Computed values

Task: estimate the r2SCAN+SOC result for orthorhombic IrGeP (#31) (remark: The undoped crystal's own electrons and holes change the coefficient by 10 μV/K or more up to 10¹⁸ per cm³ at 300 K, up to 10¹⁹ at 600 K and up to 10²⁰ at 900 K, and the second set's often at heavier doping and lower temperature too. Those values hang on the gap, and on giving electrons and holes the same relaxation time. r2SCAN usually makes a gap too narrow. HSE06 gives these bands a gap of 0.45 eV).
Answer: undoped Seebeck coefficient (c, 300 K) 330 μV/K, undoped Seebeck coefficient (c, 600 K) 302 μV/K and undoped Seebeck coefficient (c, 900 K) 290 μV/K

Q: What does r2SCAN+SOC give for orthorhombic As (#64) (remark: The undoped crystal's own electrons and holes change the coefficient by 10 μV/K or more up to 10¹⁹ per cm³ at 300 K, up to 10¹⁹ at 600 K and up to 10²⁰ at 900 K, and the second set's often at heavier doping and lower temperature too. Those values, of which some even have their sign reversed, hang on the gap, and on giving electrons and holes the same relaxation time. r2SCAN usually makes a gap too narrow. HSE06 gives these bands a gap of 0.28 eV)?
A: The undoped Seebeck coefficient (c, 300 K) is 25 μV/K, the undoped Seebeck coefficient (c, 600 K) is 31 μV/K and the undoped Seebeck coefficient (c, 900 K) is 32 μV/K.

Q: What does r2SCAN+SOC give for tetragonal ordered CuIn₀.₅Ga₀.₅Se₂ (#121) (remark: The undoped crystal's own electrons and holes change the coefficient by 10 μV/K or more up to 10¹⁹ per cm³ at 300 K, up to 10¹⁹ at 600 K and up to 10²⁰ at 900 K, and the second set's often at heavier doping and lower temperature too. Those values, of which some even have their sign reversed, hang on the gap, and on giving electrons and holes the same relaxation time. r2SCAN usually makes a gap too narrow. HSE06 gives these bands a gap of 0.78 eV)?
A: The undoped Seebeck coefficient (300 K) is -131 μV/K, the undoped Seebeck coefficient (600 K) is -84 μV/K and the undoped Seebeck coefficient (900 K) is -73 μV/K.

Task: estimate the r2SCAN+SOC result for tetragonal KBa₄Sb₃O (#140) (remark: The undoped crystal's own electrons and holes change the coefficient by 10 μV/K or more up to 10¹⁸ per cm³ at 900 K, and the second set's often at heavier doping and lower temperature too. Those values hang on the gap, and on giving electrons and holes the same relaxation time. r2SCAN usually makes a gap too narrow. HSE06 gives these bands a gap of 1.59 eV).
Answer: undoped Seebeck coefficient (600 K) -769 μV/K and undoped Seebeck coefficient (900 K) -566 μV/K